Calculated properties

crystal & symmetry & theory & remark & result \\
\hline
tetragonal Tl2NbO3F & I4mm & DFT (PBEsol) & - & unit-cell volume (Z = 2) 231.5 Å³; volume per atom 16.54 Å³ \\
rhombohedral PuCmFe4 & R-3m & r2SCAN meta-GGA & - & unit cell volume (hexagonal axes, 36 atoms) 593.3 Å³ \\
PbCdO2 & P3121 & r2SCAN+rVV10 & - & unit cell volume 207.8 Å³; number of formula units Z 3 \\
InAl5As6 & P3m1 & GFN1-xTB (tight binding) & - & volume of the conventional unit cell (Z = 1) 268.3 Å³ \\
orthorhombic Cd4Te3Se & Amm2 & BEEF-vdW & - & unit-cell volume 598.4 Å³; number of formula units Z 2 \\
hexagonal Mn7As3 & P6_3mc & r2SCAN+rVV10 & - & unit cell volume 318.6 Å³; number of formula units Z 2 \\
orthorhombic Mg6AgGa & Fmmm & PET-OMat-S (machine-learned potential) & - & volume of the unit cell (32 atoms) 670.8 Å³ \\
tetragonal Sc7Pd40BeSn8 & I4/mmm & r2SCAN meta-GGA & - & cell volume 1901 Å³; number of formula units Z 2; volume per atom 16.97 Å³ \\
TiTaCu2 & P-6m2 & EAM (force field) & - & unit cell volume 58.64 Å³; number of atoms in the cell 4 \\
rhombohedral LuSF & R-3m & HSE06 hybrid DFT & - & cell volume V (hexagonal axes, 18 atoms) 334.1 Å³ \\
wurtzite GaAs & P63mc & GFN1-xTB (tight binding) & - & unit cell volume (Z = 2) 96.26 Å³; volume per atom 24.06 Å³ \\
Hf20Si12B & P2/m & r2SCAN meta-GGA & - & cell volume 591.0 Å³; number of atoms in the cell 33 \\
Mg3TiN3 & P63/mmc & r2SCAN meta-GGA & - & unit-cell volume 161.6 Å³; number of formula units Z 2; volume per atom 11.54 Å³ \\
cubic ScAu4Al & F-43m & HSE06 hybrid DFT & - & volume of the conventional unit cell 454.2 Å³; number of atoms in the cell 24; volume per atom 18.93 Å³ \\
tetragonal SrNi2As2 & I4/mmm & HSE06 hybrid DFT & doubtful: it relaxed to a cell whose proportions differ from the given one's by over 8% & conventional cell volume (10 atoms) 174.2 Å³ \\
orthorhombic MnFe2 & Cmcm & HSE06 hybrid DFT & - & cell volume 116.9 Å³; number of formula units Z 4 \\
tetragonal PdCoIn4 & P4/mmm & MS-B86bl & - & conventional cell volume 123.5 Å³; number of atoms in the cell 6; volume per atom 20.59 Å³ \\
Er3Fe4Ge4 & Immm & r2SCAN meta-GGA & - & volume of the unit cell 379.7 Å³; number of formula units Z 2 \\
monoclinic Bi2Se2Te & C2/m & r2SCAN+D3(BJ) & - & unit cell volume (10 atoms) 309.1 Å³ \\
TiTe & Fm-3m & DFT (PBE) & not the ground state & volume of the unit cell (Z = 4) 184.7 Å³ \\
CsNa2As & R3m & r2SCAN meta-GGA & - & unit cell volume (hexagonal axes) 445.4 Å³; number of formula units Z 3 \\
SrMg2As2O8 & R-3 & r2SCAN meta-GGA & - & volume of the unit cell (hexagonal axes, 39 atoms) 472.6 Å³; volume per atom 12.12 Å³ \\
rhombohedral As3SbSTe5 & R3m & r2SCAN+D3(BJ) & - & cell volume V (hexagonal axes, 30 atoms) 820.2 Å³ \\
trigonal MoPd3Si5 & P3m1 & r2SCAN meta-GGA & - & volume of the conventional unit cell (9 atoms) 145.4 Å³ \\